Computed values

| Compound | Space group | Case | Functional | Remark | Result |
|---|---|---|---|---|---|
| PtNi<sub>4</sub>Cu<sub>4</sub> | I4/mmm, No. 139 | - | EAM (force field) | without LO-TO splitting | ω<sub>max</sub>(Γ) 265 cm-1 |
| YNiPb | Pnma, No. 62 | - | r2SCAN | - | ε<sub>2</sub> at 0.5 eV excluding the intraband (Drude) term 32; ε<sub>2</sub> at 0.75 eV excluding the intraband (Drude) term 19; ε<sub>2</sub> at 1 eV excluding the intraband (Drude) term 20; ε<sub>2</sub> at 1.25 eV excluding the intraband (Drude) term 18; ε<sub>2</sub> at 1.5 eV excluding the intraband (Drude) term 19; ε<sub>2</sub> at 2 eV excluding the intraband (Drude) term 14 |
| Sn<sub>3</sub>O<sub>4</sub> | P4<sub>2</sub>/mbc, No. 135 | oxygen monovacancy (V<sub>O</sub>), 8g site at (0.33, 0.83, 0.25) | r2SCAN with HSE06 band edges | - | transition level ε(2+/+) measured from the VBM 0.53 eV; transition level ε(2+/+) measured down from the CBM 1.82 eV; transition level ε(+/0) measured from the VBM 0.67 eV; transition level ε(+/0) measured down from the CBM 1.68 eV; transition level ε(0/-) measured from the VBM 1.99 eV; transition level ε(0/-) measured down from the CBM 0.37 eV |
| La<sub>3</sub>CuGeS<sub>7</sub> | P6<sub>3</sub>, No. 173 | magnesium substituting for lanthanum (Mg<sub>La</sub>) | r2SCAN with HSE06 band edges | further charges may be stable | emission FWHM at room temperature for electron capture in charge state 0 0.38 eV |
| YAu8In2 | C2/m | - | r2SCAN | - | nearest-neighbour Au–Au distance 2.76 Å; NN Au–In separation 2.82 Å; NN Y–Au separation 2.98 Å |
| Y<sub>3</sub>O<sub>2</sub>F<sub>5</sub> | Pnma, No. 62 | at 300 kelvin | r2SCAN | - | κ<sub>ph</sub> 2.9 W/mK; κ<sub>lat</sub> without phonon-isotope scattering 2.9 W/mK; lattice thermal conductivity κ<sub>L</sub> for 100 nm grains 2.4 W/mK; phonon thermal diffusivity D<sub>ph</sub> 1.1 mm²/s; C<sub>V</sub> 2.68 MJ/(m³ K); heat-capacity-weighted mean anharmonic linewidth relative to frequency (%) 3.0 |
| Ca<sub>4</sub>Al<sub>3</sub>GaO<sub>10</sub> | C2/m, No. 12 | - | MN15 | - | calculated electronic band gap 6.77 eV |
| Cs<sub>2</sub>RbUCl<sub>6</sub> | Pmmn, No. 59 | - | r2SCAN+U | - | DOS effective mass m<sub>d</sub>* of the conduction band 0.37 m_e; effective conduction band density of states (300 K) 5.6e+18 per cm³; energy offset of the next same-spin conduction band 0.25 eV; energy separation to the opposite-spin conduction band minimum 0.04 eV; effective hole mass for density of states calculations 26 m_e; hole effective density of states (Nv) at room temperature 3.3e+21 per cm³ |
| ScZrRhCu | F-43m, No. 216 | - | r2SCAN | - | NN Sc–Cu separation 2.82 Å; NN Sc–Rh separation 2.82 Å; NN Zr–Rh separation 2.82 Å |
| ZrPt<sub>2</sub>In<sub>7</sub> | I4/mmm, No. 139 | - | r2SCAN | metallic, and in good metals electrons carry most of the heat | B/G 2.59; longitudinal sound velocity v<sub>L</sub> 3.90 km s⁻¹; transverse sound velocity 1.97 km s⁻¹; Debye sound velocity v<sub>D</sub> 2.21 km s⁻¹; Debye temperature 234 K; minimum lattice thermal conductivity 0.55 W/mK |
| Sr<sub>3</sub>Al<sub>2</sub>TaO<sub>9</sub> | P-3m1, No. 164 | - | HSE06 | - | max. abs. magnetic moment per O atom (within atomic spheres) 0.26 μ_B |
| CaEuNCl | R3m, No. 160 | - | r2SCAN | - | mean net atomic charge of Ca from Bader analysis 1.45 e; mean net atomic charge of Eu from Bader analysis 1.36 e; mean net atomic charge of N from Bader analysis -1.95 e; mean net atomic charge of Cl from Bader analysis -0.87 e |
| C<sub>7</sub>H<sub>4</sub>NO<sub>4</sub>Rh | P2<sub>1</sub>/c, No. 14 | - | r2SCAN+rVV10 | - | principal EFG component V<sub>zz</sub> at the N site 6.70 ×10²¹ V/m²; EFG asymmetry (N) 0.74; magnitude of C<sub>Q</sub>(N) 3.31 MHz; N NQR frequency ν<sub>NQR</sub> (highest line) 3.10 MHz; principal EFG component V<sub>zz</sub> at the Rh site -4.56 ×10²¹ V/m²; EFG asymmetry (Rh) 0.88 |
| Zr<sub>4</sub>S<sub>2</sub>TeSe<sub>5</sub> | P1, No. 1 | - | HSE06+D3(BJ) | doubtful: it includes the strain energy of another functional's geometry | formation energy from the elements -1.54 eV per atom |
| Zr | Ibam, No. 72 | - | r2SCAN | - | σ<sub>abs</sub>/V for a small spherical nanoparticle in water at λ = 400–700 nm 12 μm²/μm³; σ<sub>abs</sub>/V for a small spherical nanoparticle in water at λ = 700–1350 nm 3.8 μm²/μm³ |
| spinel ZnSc<sub>2</sub>Se<sub>4</sub> | - | temperature: 300 | HSE06 | - | largest eigenvalue of the κ<sub>l</sub> tensor at room temperature (HSE06 + BTE) 6.55 W/mK; Tr(κ<sub>L</sub>)/3 of the isotope-pure crystal at room temperature from the phonon Boltzmann equation with HSE06 6.66 W/mK; 4ph share of the total scattering rate of heat-carrying phonons at room temperature (HSE06 phonon BTE) 8.4 %; phonon mean free path at 50% cumulative lattice thermal conductivity at room temperature (BTE, HSE06) 76.8 nm; κ<sub>ph</sub>(300 K) along a from HSE06 Boltzmann transport calculations 6.55 W/mK; lattice thermal conductivity along the b axis at room temperature from the Boltzmann transport equation with HSE06 6.55 W/mK |
| RbRuAsO<sub>6</sub> | P312, No. 149 | - | r2SCAN | - | energy offset between the first and second valence bands 1.40 eV |
| La<sub>2</sub>Mg<sub>3</sub>N<sub>4</sub> | P-3m1, No. 164 | - | r2SCAN | - | crystallographic density D<sub>x</sub> 4.83 g cm⁻³; formation energy ΔE<sub>cp</sub> relative to the most competing phases 197 meV/atom; E<sub>coh</sub> 4.57 eV per atom |
| Ca<sub>6</sub>HfS<sub>8</sub> | Fm-3m, No. 225 | - | r2SCAN | - | maximum phonon frequency 347 cm-1; highest Γ-point LO phonon wavenumber 347 cm-1; centroid of the phonon DOS 204 cm-1; Debye temperature θ<sub>D</sub> from the average phonon frequency 391 K; maximum phonon gap 0 cm-1; zero-point energy 37.9 meV/atom |
| Ta<sub>3</sub>S<sub>4</sub> | C2/m, No. 12 | - | r2SCAN | - | volume scaling exponent of the magnetic moment 9.32; hydrostatic bulk modulus 121 GPa |
| KIn2Sn2Cl7 | Imm2 | - | r2SCAN+rVV10 | - | magnitude of C<sub>Q</sub>(In) 124 MHz; In NQR frequency ν<sub>NQR</sub> (highest line) 20.6 MHz; principal EFG component V<sub>zz</sub> at the Sn site -11.0 ×10²¹ V/m²; EFG asymmetry (Sn) 0.53 |
| NiSnSb | Pmn2<sub>1</sub>, No. 31 | - | r2SCAN | - | ε<sub>2</sub> at 0.5 eV excluding the intraband (Drude) term 33; ε<sub>2</sub> at 0.75 eV excluding the intraband (Drude) term 21; ε<sub>2</sub> at 1 eV excluding the intraband (Drude) term 25; ε<sub>2</sub> at 1.25 eV excluding the intraband (Drude) term 28; ε<sub>2</sub> at 1.5 eV excluding the intraband (Drude) term 33; ε<sub>2</sub> at 2 eV excluding the intraband (Drude) term 33 |
| Ca<sub>2</sub>PdSi<sub>3</sub> | Fmmm, No. 69 | - | r2SCAN | - | principal EFG component V<sub>zz</sub> at the Pd site 14.6 ×10²¹ V/m²; EFG asymmetry (Pd) 0.03; magnitude of C<sub>Q</sub>(Pd) 233 MHz; Pd NQR frequency ν<sub>NQR</sub> (highest line) 69.9 MHz |
| LiAc<sub>3</sub>Ti<sub>2</sub>O<sub>9</sub> | P-3m1, No. 164 | - | r2SCAN | - | formation energy from the elements -3.52 eV per atom |
| scheelite CaWO<sub>4</sub> | - | (112) slab, O termination above O, from the bulk band edges | HSE06 | - | surface electron affinity (EA) 2.97 eV |
| MnNi<sub>3</sub>Ga<sub>2</sub> | P-3m1, No. 164 | (0001) biaxial strain, ε = -0.75% | r2SCAN+rVV10 | - | average volume per atom 11.8 Å^3/atom |
| Nb<sub>2</sub>WFe<sub>5</sub>B<sub>2</sub> | P4/mbm, No. 127 | - | r2SCAN | - | calculated band-gap energy (incl. SOC) 0.00 eV |
| FrGaS2 | C2/c | (001) surface, 10.9 Å film | TASK | - | surface electron affinity (EA) 1.20 eV |
| ErV<sub>2</sub>Al<sub>20</sub> | Fd-3m, No. 227 | - | r2SCAN | metallic, and in good metals electrons carry most of the heat | B/G 1.57; longitudinal sound velocity v<sub>L</sub> 7.23 km s⁻¹; transverse sound velocity 4.24 km s⁻¹; Debye sound velocity v<sub>D</sub> 4.70 km s⁻¹; Debye temperature 554 K; minimum lattice thermal conductivity 1.4 W/mK |
| NaFe<sub>3</sub>Al<sub>6</sub>Si<sub>6</sub>O<sub>21</sub>(BO<sub>3</sub>)<sub>3</sub>F | R3m, No. 160 | - | r2SCAN+U | - | splitting between the top valence band and the next same-spin band 0.07 eV; energy offset to the valence-band maximum of the other spin channel 0.08 eV |
| Sc<sub>4</sub>ZrN<sub>4</sub> | I4/m, No. 87 | - | r2SCAN | without LO-TO splitting | ω<sub>max</sub>(Γ) 541 cm-1 |
| P63/mmc Tm(0001) on P63mc GaN(0001)A, fit 3 | - | - | r2SCAN+rVV10 with HSE06 band edges | this method failed a lab check: a barrier's change between two metals on one substrate; 4f levels left out | Φ<sub>Bn</sub> 1.24 eV; Φ<sub>Bp</sub> 1.95 eV |